Calculated properties

When CaRuO4 (space group I4_1/amd, tetragonal) is calculated with r2SCAN and HSE06, the highest polar longitudinal frequency is 884 cm-1.
When BaPdO3 (space group P6_3cm, hexagonal) is calculated with DFT (r2SCAN), the highest polar longitudinal frequency is 617 cm-1.
When MgMnHfS4 (space group Imma, orthorhombic) is calculated with r2SCAN and PBEsol+U, the highest polar longitudinal frequency is 387 cm-1.
When Zr2NiRuSb2 (space group I-42d, tetragonal) is calculated with DFT (r2SCAN), the highest polar longitudinal frequency is 261 cm-1.
We ran r2SCAN and HSE06 on K2CuP2O7 (space group P-42_1m, tetragonal) and found that its highest polar longitudinal frequency is 1244 cm-1.
When Hf7TiO16 (space group P-1) is calculated with DFT (r2SCAN), the highest polar longitudinal frequency is 809 cm-1.
When Cu4PtO5 (space group P2/m, monoclinic) is calculated with r2SCAN and HSE06, the highest polar longitudinal frequency is 654 cm-1.
We ran r2SCAN+U and HSE06 on SrVMoO6 (space group P1, triclinic) and found that its highest polar longitudinal frequency is 862 cm-1.
When distrontium cerate (Sr2CeO4) (space group Pbam, orthorhombic) is calculated with DFT (r2SCAN), the highest polar longitudinal frequency is 555 cm-1.
When Ca5MnSe6 (space group C2/m, monoclinic) is calculated with r2SCAN+rVV10 and HSE06, the highest polar longitudinal frequency is 274 cm-1.
We ran r2SCAN and r2SCAN+rVV10 on ordered SrTe0.5Se0.25S0.25 (space group P2/m, monoclinic) and found that its highest polar longitudinal frequency is 223 cm-1.
We ran DFT (r2SCAN) on Ga4B6O15 (space group R3, rhombohedral) and found that its highest polar longitudinal frequency is 1462 cm-1.
We ran DFT (r2SCAN) on Ag2SiP2 (space group I-42d) and found that its highest polar longitudinal frequency is 527 cm-1.
When strontium pyroborate (Sr2B2O5) (space group P-1, triclinic) is calculated with DFT (r2SCAN), the highest polar longitudinal frequency is 1479 cm-1.
When NiPdV2O8 (space group P-3m1, trigonal) is calculated with r2SCAN+U and HSE06, the highest polar longitudinal frequency is 1065 cm-1.
We ran r2SCAN and r2SCAN+rVV10 on MgGaAlTe4 (space group I-4) and found that its highest polar longitudinal frequency is 332 cm-1.
When Sn2P2S6 (space group Pc) is calculated with DFT (r2SCAN), the highest polar longitudinal frequency is 612 cm-1.
When Li2FeBr4 (space group Cmmm, orthorhombic) is calculated with r2SCAN+U and HSE06, the highest polar longitudinal frequency is 318 cm-1.
When weberite-type La3TaO7 is calculated with DFT (r2SCAN) (remark: has imaginary modes), the highest polar longitudinal frequency is 650 cm-1.
When cadmium hypophosphite (Cd(H2PO2)2) (space group C2/c, monoclinic) is calculated with r2SCAN and r2SCAN+rVV10, the highest polar longitudinal frequency is 2432 cm-1.
When silver ditungstate (Ag2W2O7) (space group P-1, triclinic) is calculated with DFT (r2SCAN), the highest polar longitudinal frequency is 1003 cm-1.
When spinel magnesium scandium selenide (space group Fd-3m, cubic) is calculated with DFT (r2SCAN), the highest polar longitudinal frequency is 320 cm-1.
We ran r2SCAN+U on La2MgNiO6 (space group R-3, rhombohedral) and found that its highest polar longitudinal frequency is 699 cm-1.
We ran DFT (r2SCAN) on magnesium tetraboride (MgB4) (space group Pnma, orthorhombic) and found that its highest polar longitudinal frequency is 1135 cm-1.